DFT (r2SCAN) run on ZnPd3La2P4 (space group P-4m2) finished: field gradient Vzz (La) = 1.92 ×10²¹ V/m², field gradient's asymmetry (La) = 0.47, quadrupole coupling size (La) = 9.59 MHz, highest NQR line (La) = 2.01 MHz, field gradient Vzz (Zn) = -0.67 ×10²¹ V/m², field gradient's asymmetry (Zn) = 0.00
DFT (r2SCAN) run on Ta5Hf (space group Cmmm) finished: field gradient Vzz (Hf) = -6.36 ×10²¹ V/m², field gradient's asymmetry (Hf) = 0.52, quadrupole coupling size (Hf) = 518 MHz, highest NQR line (Hf) = 108 MHz
DFT (r2SCAN) run on Sn5Au4Ca (space group Immm) finished: field gradient Vzz (Ca) = 1.53 ×10²¹ V/m², field gradient's asymmetry (Ca) = 0.19, quadrupole coupling size (Ca) = 1.51 MHz, highest NQR line (Ca) = 0.323 MHz
DFT (r2SCAN) run on Pd6ScO8 (space group Fm-3m) finished: field gradient Vzz (Sc) = 0.00 ×10²¹ V/m², field gradient Vzz (O) = -8.40 ×10²¹ V/m², field gradient's asymmetry (O) = 0.00, quadrupole coupling size (O) = 5.20 MHz, highest NQR line (O) = 1.56 MHz
DFT (r2SCAN) run on TcBa3LiO6 (space group C2/c) finished: field gradient Vzz (Li) = -0.187 ×10²¹ V/m², field gradient's asymmetry (Li) = 0.17, quadrupole coupling size (Li) = 0.181 MHz, highest NQR line (Li) = 0.091 MHz, field gradient Vzz (Tc) = -8.90 ×10²¹ V/m², field gradient's asymmetry (Tc) = 0.27
DFT (r2SCAN) run on In2Cu3La (space group Cmmm) finished: field gradient Vzz (La) = -3.71 ×10²¹ V/m², field gradient's asymmetry (La) = 0.50, quadrupole coupling size (La) = 18.5 MHz, highest NQR line (La) = 3.85 MHz, field gradient Vzz (In) = 4.92 ×10²¹ V/m², field gradient's asymmetry (In) = 0.11
DFT (r2SCAN) run on VNaTeO5 (space group P2_1/c) finished: field gradient Vzz (Na) = -0.35 ×10²¹ V/m², field gradient's asymmetry (Na) = 0.98, quadrupole coupling size (Na) = 0.874 MHz, highest NQR line (Na) = 0.503 MHz, field gradient Vzz (V) = 2.65 ×10²¹ V/m², field gradient's asymmetry (V) = 0.84
r2SCAN+rVV10 run on ScY2La3Te6 (space group C2/m) finished: field gradient Vzz (Y) = 0.32 ×10²¹ V/m², field gradient's asymmetry (Y) = 0.84, field gradient Vzz (Sc) = -0.37 ×10²¹ V/m², field gradient's asymmetry (Sc) = 0.11, quadrupole coupling size (Sc) = 1.97 MHz, highest NQR line (Sc) = 0.422 MHz
DFT (r2SCAN) run on AlSr2BaO4F (space group I4/mcm) finished: field gradient Vzz (Ba) = 7.37 ×10²¹ V/m², field gradient's asymmetry (Ba) = 0.00, quadrupole coupling size (Ba) = 42.0 MHz, highest NQR line (Ba) = 21.0 MHz, field gradient Vzz (Sr) = 3.73 ×10²¹ V/m², field gradient's asymmetry (Sr) = 0.64
r2SCAN+rVV10 run on KLiN2H4 (space group Pnma) finished: field gradient Vzz (K) = -0.87 ×10²¹ V/m², field gradient's asymmetry (K) = 0.77, quadrupole coupling size (K) = 1.27 MHz, highest NQR line (K) = 0.694 MHz, field gradient Vzz (Li) = -0.049 ×10²¹ V/m², field gradient's asymmetry (Li) = 0.12
DFT (r2SCAN) run on La3AgAl3Sn2 (space group P-62m) finished: field gradient Vzz (Al) = 1.16 ×10²¹ V/m², field gradient's asymmetry (Al) = 0.49, quadrupole coupling size (Al) = 4.13 MHz, highest NQR line (Al) = 1.19 MHz, field gradient Vzz (Sn) = -20.4 ×10²¹ V/m², field gradient's asymmetry (Sn) = 0.00
r2SCAN+rVV10 run on C9H10N2O4S (space group P2_1) finished: field gradient Vzz (S) = 15.9 ×10²¹ V/m², field gradient's asymmetry (S) = 0.48, quadrupole coupling size (S) = 26.7 MHz, highest NQR line (S) = 13.9 MHz
r2SCAN+rVV10 run on HfCu4Te4 (space group I-42m) finished: field gradient Vzz (Hf) = -3.46 ×10²¹ V/m², field gradient's asymmetry (Hf) = 0.00, quadrupole coupling size (Hf) = 282 MHz, highest NQR line (Hf) = 60.4 MHz, field gradient Vzz (Te) = -7.48 ×10²¹ V/m², field gradient's asymmetry (Te) = 0.38
r2SCAN+U run on UAg3I2F6 (space group C2/m) finished: field gradient Vzz (I) = 21.2 ×10²¹ V/m², field gradient's asymmetry (I) = 1, quadrupole coupling size (I) = 353 MHz, highest NQR line (I) = 93.5 MHz
r2SCAN+U run on UTlCsBr6 (space group P-31c) finished: field gradient Vzz (Br) = 8.84 ×10²¹ V/m², field gradient's asymmetry (Br) = 0.62, quadrupole coupling size (Br) = 66.0 MHz, highest NQR line (Br) = 35.1 MHz
r2SCAN+rVV10 run on CaSrBaBr6 (space group P-31c) finished: field gradient Vzz (Br) = -7.35 ×10²¹ V/m², field gradient's asymmetry (Br) = 0.59, quadrupole coupling size (Br) = 54.9 MHz, highest NQR line (Br) = 29.0 MHz
r2SCAN+U run on Al3CrO6 (space group Pc) finished: field gradient Vzz (Cr) = -1.10 ×10²¹ V/m², field gradient's asymmetry (Cr) = 0.18, quadrupole coupling size (Cr) = 4.00 MHz, highest NQR line (Cr) = 2.01 MHz
r2SCAN+rVV10 run on InBa11As9 (space group Iba2) finished: field gradient Vzz (In) = -3.38 ×10²¹ V/m², field gradient's asymmetry (In) = 0.50, quadrupole coupling size (In) = 63.0 MHz, highest NQR line (In) = 10.3 MHz
DFT (r2SCAN) run on Ba2CaPd4In3 (space group P-4m2) finished: field gradient Vzz (Ba) = -4.49 ×10²¹ V/m², field gradient's asymmetry (Ba) = 0.51, quadrupole coupling size (Ba) = 25.6 MHz, highest NQR line (Ba) = 13.4 MHz, field gradient Vzz (Ca) = 3.37 ×10²¹ V/m², field gradient's asymmetry (Ca) = 0.00
r2SCAN+U run on nickel(II) hexafluorosilicate (NiSiF6) (space group P-31c) finished: field gradient Vzz (F) = 15.0 ×10²¹ V/m², field gradient's asymmetry (F) = 0.23
DFT (r2SCAN) run on ZrHf4C5 (space group I4/m) finished: field gradient Vzz (Hf) = -0.93 ×10²¹ V/m², field gradient's asymmetry (Hf) = 0.14, quadrupole coupling size (Hf) = 75.5 MHz, highest NQR line (Hf) = 16.2 MHz, field gradient Vzz (Zr) = -0.74 ×10²¹ V/m², field gradient's asymmetry (Zr) = 0.00
DFT (r2SCAN) run on Sc5PdAg4 (space group P4/mmm) finished: field gradient Vzz (Pd) = -0.83 ×10²¹ V/m², field gradient's asymmetry (Pd) = 0.00, quadrupole coupling size (Pd) = 13.2 MHz, highest NQR line (Pd) = 3.96 MHz
DFT (r2SCAN) run on Ga2Pd4FeMg (space group P4/mmm) finished: field gradient Vzz (Mg) = 0.06 ×10²¹ V/m², field gradient's asymmetry (Mg) = 0.00, quadrupole coupling size (Mg) = 0.283 MHz, highest NQR line (Mg) = 0.085 MHz, field gradient Vzz (Fe) = 2.07 ×10²¹ V/m², field gradient's asymmetry (Fe) = 0.00
r2SCAN+rVV10 run on NaTlCa2Cl6 (space group R3) finished: field gradient Vzz (Na) = 0.20 ×10²¹ V/m², field gradient's asymmetry (Na) = 0.00, quadrupole coupling size (Na) = 0.507 MHz, highest NQR line (Na) = 0.254 MHz, field gradient Vzz (Tl) = 8.60 ×10²¹ V/m², field gradient's asymmetry (Tl) = 0.00
DFT (r2SCAN) run on CsH5P2O6 (space group C2/c) finished: field gradient Vzz (Cs) = -5.12 ×10²¹ V/m², field gradient's asymmetry (Cs) = 0.50, quadrupole coupling size (Cs) = 0.425 MHz, highest NQR line (Cs) = 0.089 MHz, field gradient Vzz (P) = 3.24 ×10²¹ V/m², field gradient's asymmetry (P) = 0.72
DFT (r2SCAN) run on ZrNbMn (space group I4mm) finished: field gradient Vzz (Zr) = -6.26 ×10²¹ V/m², field gradient's asymmetry (Zr) = 0.00, quadrupole coupling size (Zr) = 26.6 MHz, highest NQR line (Zr) = 7.99 MHz, field gradient Vzz (Nb) = 5.93 ×10²¹ V/m², field gradient's asymmetry (Nb) = 0.00
DFT (r2SCAN) run on Sn3Pt4MgBa2 (space group P-4m2) finished: field gradient Vzz (Ba) = -3.21 ×10²¹ V/m², field gradient's asymmetry (Ba) = 0.12, quadrupole coupling size (Ba) = 18.3 MHz, highest NQR line (Ba) = 9.19 MHz, field gradient Vzz (Mg) = 1.26 ×10²¹ V/m², field gradient's asymmetry (Mg) = 0.00
DFT (r2SCAN) run on Ga6IrSc2 (space group Cmmm) finished: field gradient Vzz (Sc) = -2.66 ×10²¹ V/m², field gradient's asymmetry (Sc) = 0.32, quadrupole coupling size (Sc) = 14.1 MHz, highest NQR line (Sc) = 3.00 MHz
DFT (r2SCAN) run on Gd2SnH2 (space group I4/mmm) finished: field gradient Vzz (H) = -0.20 ×10²¹ V/m², field gradient's asymmetry (H) = 0.09, quadrupole coupling size (H) = 0.014 MHz, highest NQR line (H) = 0.010 MHz
DFT (r2SCAN) run on Nb2Pd3Se8 (space group Pbam) finished: field gradient Vzz (Nb) = -6.89 ×10²¹ V/m², field gradient's asymmetry (Nb) = 0.53, quadrupole coupling size (Nb) = 53.3 MHz, highest NQR line (Nb) = 8.68 MHz
DFT (r2SCAN) run on CaEu2Al2Ge4 (space group C2/m) finished: field gradient Vzz (Ca) = 0.68 ×10²¹ V/m², field gradient's asymmetry (Ca) = 0.17, quadrupole coupling size (Ca) = 0.675 MHz, highest NQR line (Ca) = 0.144 MHz, field gradient Vzz (Eu) = -5.45 ×10²¹ V/m², field gradient's asymmetry (Eu) = 0.67
DFT (r2SCAN) run on Ni2LaGeAs (space group P4/nmm) finished: field gradient Vzz (La) = 2.85 ×10²¹ V/m², field gradient's asymmetry (La) = 0.00, quadrupole coupling size (La) = 14.2 MHz, highest NQR line (La) = 3.04 MHz, field gradient Vzz (Ge) = -10.8 ×10²¹ V/m², field gradient's asymmetry (Ge) = 0.00